First-principles data

[PET-OMat-S (machine-learned potential)] MgRhAs₂ (magnesium rhodium arsenide) [R3m]: unit-cell volume (hexagonal axes, 12 atoms) = 284.2 Å³
[r2SCAN+D3(BJ)] 2H-vanadium disulfide [P6₃/mmc]: volume of the conventional unit cell = 104.6 Å³, number of atoms in the cell = 6